Computed values

compound  symmetry  method  magnetic moment [μB per atom]
rhombohedral TlAlO₂  R32  r²SCAN  0.00
tetragonal PtB₃  I4/mmm  GGA-PBE  0.00
CoGe  P6/mmm  r²SCAN  0.00
trigonal Bi₂InPSe₃  P3m1  r2SCAN+rVV10  0.00
ScZrCH  P3m1  BEEF-vdW  0.19
3R delafossite YCuO₂  -  GGA-PBE  0.00
orthorhombic CsMgPtF₅  Imma  r²SCAN  0.00
tetragonal Li₃VS₄  I4̄2m  r2SCAN+rVV10  0.00
orthorhombic AgLuSe₂  P2₁2₁2₁  r²SCAN  0.00
hexagonal LaMn₂Ni₃  P6/mmm  WC  1.22
hexagonal cobalt monoselenide  P6₃/mmc  GGA-PBEsol  0.00
Ca2Pd2Zn  Immm  GGA-PBEsol  0.00
BaPb4Cl10  R-3m  r2SCAN+rVV10  0.00
tetragonal LiPtSb  P4₂/mmc  r²SCAN  0.00
LuCu2Se2I  R3m  HSE  0.00
cubic CaPdSb  F4̄3m  r²SCAN  0.00
rhombohedral PbMgTi₂O₆  R3̄  r2SCAN+rVV10  0.00
TlRa2TaO6  Fm-3m  r²SCAN  0.00
tetragonal Ba₂LuCuO₄  P4/mmm  r²SCAN  0.00
trigonal BiAuTe  P3m1  r2SCAN+D4  0.00
monoclinic Ni₂Pt₄Al₂H  Pm  r²SCAN  0.00
orthorhombic CsP  P2₁2₁2₁  r2SCAN+rVV10  0.00
Li2CaSi3  P2/c  r²SCAN  0.00
rhombohedral LiOsBe₃Si  R3m  GGA-PBEsol  0.00
LiVMoO6  Cm  r²SCAN  0.00
cubic CaMg  Pm3̄m  r²SCAN  0.00
CoSc2RuO6  R3  r2SCAN+U  0.00
orthorhombic barium metasilicate  Pnma  GGA-PBE  0.00
hexagonal K₆PdTe₂  P6̄  r2SCAN+rVV10  0.00
Sc2SnTe  P-6m2  r²SCAN  0.00
SrCa4Sb4  Cmce  r2SCAN+rVV10  0.00
orthorhombic Y₃Au₃Ga₈  Immm  r²SCAN  0.00